Calculated properties

formula	space group	method	result
CdZnO₂	No. 65	PBE+D3	unit cell volume (16 atoms) 241.1 Å³; volume per atom 15.07 Å³
BaLaSn₂N₃	No. 63	r2SCAN	unit cell volume 558.6 Å³; number of formula units Z 4
ZrTa₂Al₄	No. 139	r2SCAN	unit cell volume 243.9 Å³; number of formula units Z 2
GaAlN₂	No. 156	MACE-MPA-0+D3(BJ) (machine-learned potential)	unit cell volume 43.82 Å³; number of formula units Z 1
cubic perovskite BaZrO₃	-	PBEsol	unit cell volume 73.07 Å³; number of formula units Z 1
Sn₂SiGeO₈	No. 47	PBEsol	unit cell volume 126.1 Å³; number of formula units Z 1
K2AgSbO4	P4/mmm	r2SCAN	unit cell volume (8 atoms) 127.4 Å³
SrLuAgSe₃	No. 63	SevenNet-0 (machine-learned potential)	unit cell volume 609.9 Å³; number of formula units Z 4
Ba3Ca2LaSi3	Pmmn	PBE	unit cell volume (18 atoms) 617.8 Å³; volume per atom 34.32 Å³
Zn₅Te₄S	No. 44	r2SCAN+rVV10	unit cell volume (20 atoms) 525.4 Å³; volume per atom 26.27 Å³
Sr5TaN5	Pbcm	r2SCAN	unit cell volume (Z = 4) 841.7 Å³
CsRbPtF₆	No. 163	r2SCAN	unit cell volume 385.2 Å³; number of atoms in the cell 18
Cs2Se3	Cmc21	optB86b-vdW	unit cell volume (Z = 4) 729.0 Å³
Sr₃Al₂Bi₄	No. 15	PBE	unit cell volume 1277 Å³; number of formula units Z 4
Ti₂AgAl₃	No. 65	PBEsol	unit cell volume 189.4 Å³; number of formula units Z 2
Co₂Zn₃Si	No. 227	r2SCAN	unit cell volume (Z = 16) 1175 Å³
Ca₃MgF₈	No. 221	AM05	unit cell volume (12 atoms) 151.3 Å³
TaTi₂CoSi₄	No. 47	PET-OMat-S (machine-learned potential)	unit cell volume 113.3 Å³; number of atoms in the cell 8; volume per atom 14.16 Å³
FePd	P-6m2	EAM (force field)	unit cell volume 26.62 Å³; number of formula units Z 1; volume per atom 13.31 Å³
Ge₃Si₃N₈	No. 9	PBEsol	unit cell volume 641.3 Å³; number of formula units Z 4
CdHgTe2	P-4m2	PBEsol	unit cell volume 137.4 Å³; number of atoms in the cell 4
Rb2MgSiO4	I-4	r2SCAN	unit cell volume 253.0 Å³; number of atoms in the cell 16
La₃Ni₂In₃	No. 12	r2SCAN	unit cell volume 399.8 Å³; number of atoms in the cell 16
MgCd2O3	P-3m1	PET-OMat-S (machine-learned potential)	unit cell volume (6 atoms) 73.92 Å³